Computed values

r²SCAN gives cubic RhScSb (space group #216) a real dielectric function ε1(633 nm) of 13 and an imaginary relative permittivity (2nk) at 633 nm of 2.0. r²SCAN gives Y2IrSe (space group R-3m) a real dielectric function ε1(633 nm) of 4.4 and an imaginary relative permittivity (2nk) at 633 nm of 15. r²SCAN gives monoclinic Au2Pd4Ti (space group #12) a real dielectric function ε1(633 nm) of -0.25 and an imaginary relative permittivity (2nk) at 633 nm of 44. r²SCAN gives Ca2IrPt3Ga4 (space group P-4m2) a real dielectric function ε1(633 nm) of -5.3 and an imaginary relative permittivity (2nk) at 633 nm of 20. r²SCAN gives cubic ZnPtPdZr (space group #216) a real dielectric function ε1(633 nm) of -2.2 and an imaginary relative permittivity (2nk) at 633 nm of 8.7. r²SCAN gives Hf4AuZn (space group P4/mmm) a real dielectric function ε1(633 nm) of 5.0 and an imaginary relative permittivity (2nk) at 633 nm of 24. r²SCAN predicts that monoclinic Sr3Ge3Si (space group #12) has a real dielectric function ε1(633 nm) of 8.2 and an imaginary relative permittivity (2nk) at 633 nm of 13. r²SCAN predicts that orthorhombic AgLi4Ge (space group #63) has a real dielectric function ε1(633 nm) of -6.0 and an imaginary relative permittivity (2nk) at 633 nm of 15. r2SCAN+rVV10 gives orthorhombic PdLaSb3 (space group #57) a real dielectric function ε1(633 nm) of -1.2 and an imaginary relative permittivity (2nk) at 633 nm of 18. r²SCAN gives Zr3RuRh2 (space group P4/mmm) a real dielectric function ε1(633 nm) of -1.4 and an imaginary relative permittivity (2nk) at 633 nm of 14. r²SCAN gives hexagonal Al3AuPt2Zr3 (space group #189) a real dielectric function ε1(633 nm) of 1.1 and an imaginary relative permittivity (2nk) at 633 nm of 24. r²SCAN predicts that monoclinic WTaSi4 (space group #12) has a real dielectric function ε1(633 nm) of 20 and an imaginary relative permittivity (2nk) at 633 nm of 11. r²SCAN gives tetragonal La2SbO2 (space group #139) a real dielectric function ε1(633 nm) of 2.3 and an imaginary relative permittivity (2nk) at 633 nm of 0.31. r²SCAN predicts that tetragonal Pd2MgTe (space group #123) has a real dielectric function ε1(633 nm) of -1.4 and an imaginary relative permittivity (2nk) at 633 nm of 11. r²SCAN predicts that orthorhombic ZnIrZr (space group #63) has a real dielectric function ε1(633 nm) of 4.1 and an imaginary relative permittivity (2nk) at 633 nm of 15. r²SCAN predicts that cubic AlTiRh2 (space group #225) has a real dielectric function ε1(633 nm) of 14 and an imaginary relative permittivity (2nk) at 633 nm of 18.